First-principles data

[r2SCAN+rVV10] PbSc2O4 (lead scandium oxide) (Cmcm): net magnetic moment = 0.00 μB per formula unit
[r²SCAN] MnFeSn4 intermetallic (I422) (remark: other calculations of this phase find no net moment): magnetic moment = 4.50 μB per formula unit
[r²SCAN] LiTiVSe4 (lithium titanium vanadium selenide) (Cm): magnetic moment per formula unit = 2.00 μB
[r2SCAN+rVV10] PtCd3Zn intermetallic (P2_13): total magnetic moment = 0.00 μB per formula unit
[WC] Fe7Co5Ni2 intermetallic (P2/m) (remark: another spin order may be lower): net moment per formula unit = 28.68 μB
[r²SCAN] Ba2TlTeO6 (R-3): total magnetic moment = 0.00 μB/formula unit
[r2SCAN+rVV10] Na3Cu26 intermetallic (Cmcm): magnetic moment = 0.00 μB per formula unit
[r2SCAN+U] NaCuZr2F11 (sodium copper zirconium fluoride) (P-1) (remark: the magnetic order is undecided): total spin moment = 1.00 μB per formula unit
[r2SCAN+rVV10] CoNbTe2 (Pmna): magnetic moment = 0.00 μB/formula unit
[r2SCAN+rVV10] niobium trisulphide (P2_1/m): total spin moment = 0.00 μB per formula unit
[r²SCAN] LiMn3Ni2O8 (Imm2) (remark: another spin order may be lower): total magnetic moment = 14.0 μB per formula unit
[WC] MoFeCuZn intermetallic (P4mm) (remark: another spin order may be lower): total spin moment per formula unit = 2.37 μB
[HSE12] V2CrS6 (vanadium chromium sulfide) (P-31m) (remark: another spin order may be lower): total spin moment = 4.06 μB per formula unit
[DFT-LDA] Fe2Pd2Al (R-3m) (remark: another spin order may be lower): magnetic moment = 5.52 μB per formula unit
[r²SCAN] Ag12Au17 (I-43m): magnetic moment = 0.00 μB/formula unit
[r2SCAN+rVV10] Ti6CCl12 (R-3): total magnetic moment = 0.00 μB/formula unit